| compound | symmetry | theory | result |
|---|---|---|---|
| MnV2Se4 | C2/m | r²SCAN shifted to the HSE06 gap | calculated absorption threshold measured from the band-gap energy 0.08 eV; direct optical absorption onset E$_{onset}$ at 10 μm⁻¹ 1.43 eV; direct absorption coefficient at 589 nm 34 per μm; ideal solar cell efficiency η (thickness L = 0.5 μm, direct absorption) 30.9 % |
| K2NaInP2 | Ibam | r²SCAN+rVV10 shifted to the HSE06 gap | calculated absorption threshold measured from the band-gap energy 0.13 eV; direct optical absorption onset E$_{onset}$ at 10 μm⁻¹ 2.63 eV; direct absorption coefficient at 589 nm 1.8 per μm; ideal solar cell efficiency η (thickness L = 0.5 μm, direct absorption) 21.3 % |
| AgCrSe2 | R-3m | r²SCAN shifted to the HSE06 gap | calculated absorption threshold measured from the band-gap energy 0.63 eV; direct optical absorption onset E$_{onset}$ at 10 μm⁻¹ 2.11 eV; direct absorption coefficient at 589 nm 9.9 per μm; ideal solar cell efficiency η (thickness L = 0.5 μm, direct absorption) 15.2 % |
| Cs2Y2PaSe6 | C2/m | r²SCAN+rVV10 shifted to the HSE06 gap | calculated absorption threshold measured from the band-gap energy 0.04 eV; direct optical absorption onset E$_{onset}$ at 10 μm⁻¹ 4.36 eV; direct absorption coefficient at 589 nm 0.00 per μm; ideal solar cell efficiency η (thickness L = 0.5 μm, direct absorption) 13.8 % |
| cesium mercury plutonium oxide (Cs$_2$HgPu$_3$O$_{12}$) | No. 12 | r²SCAN shifted to the HSE06 gap | calculated absorption threshold measured from the band-gap energy 0.23 eV; direct optical absorption onset E$_{onset}$ at 10 μm⁻¹ 3.41 eV; direct absorption coefficient at 589 nm 0.00 per μm; ideal solar cell efficiency η (thickness L = 0.5 μm, direct absorption) 9.1 % |
| BaGe$_3$Se$_4$ | No. 6 | r²SCAN+rVV10 shifted to the HSE06 gap | calculated absorption threshold measured from the band-gap energy 0.09 eV; direct optical absorption onset E$_{onset}$ at 10 μm⁻¹ 1.85 eV; direct absorption coefficient at 589 nm 13 per μm; ideal solar cell efficiency η (thickness L = 0.5 μm, direct absorption) 29.3 % |
| lithium barium bismuth selenide (LiBaBiSe$_3$) | No. 11 | r²SCAN+rVV10 shifted to the HSE06 gap | calculated absorption threshold measured from the band-gap energy 0.24 eV; direct optical absorption onset E$_{onset}$ at 10 μm⁻¹ 2.81 eV; direct absorption coefficient at 589 nm 0.26 per μm; ideal solar cell efficiency η (thickness L = 0.5 μm, direct absorption) 16.1 % |
| yttrium gold telluride (YAuTe$_2$) | No. 8 | r²SCAN+rVV10 shifted to the HSE06 gap | calculated absorption threshold measured from the band-gap energy 0.26 eV; direct optical absorption onset E$_{onset}$ at 10 μm⁻¹ 1.92 eV; direct absorption coefficient at 589 nm 15 per μm; ideal solar cell efficiency η (thickness L = 0.5 μm, direct absorption) 26.5 % |
| gallium aluminum selenide (GaAlSe$_3$) | No. 9 | r²SCAN+rVV10 shifted to the HSE06 gap | calculated absorption threshold measured from the band-gap energy 0.16 eV; direct optical absorption onset E$_{onset}$ at 10 μm⁻¹ 3.28 eV; direct absorption coefficient at 589 nm 0.00 per μm; ideal solar cell efficiency η (thickness L = 0.5 μm, direct absorption) 9.6 % |
| K2WBr6 | I4/m, tetragonal | r²SCAN+U+rVV10 shifted to the HSE06 gap | calculated absorption threshold measured from the band-gap energy 0.41 eV; direct optical absorption onset E$_{onset}$ at 10 μm⁻¹ 2.06 eV; direct absorption coefficient at 589 nm 14 per μm; ideal solar cell efficiency η (thickness L = 0.5 μm, direct absorption) 20.6 % |
| Li4CrSiO6 | C2 | r²SCAN+U shifted to the HSE06 gap | calculated absorption threshold measured from the band-gap energy 0.03 eV; direct absorption coefficient at 589 nm 0.00 per μm; ideal solar cell efficiency η (thickness L = 0.5 μm, direct absorption) 12.6 % |
| ternary skutterudite Rh2Ge3S3 | R-3 | r²SCAN shifted to the HSE06 gap | calculated absorption threshold measured from the band-gap energy 0.29 eV; direct optical absorption onset E$_{onset}$ at 10 μm⁻¹ 2.38 eV; direct absorption coefficient at 589 nm 6.3 per μm; ideal solar cell efficiency η (thickness L = 0.5 μm, direct absorption) 24.3 % |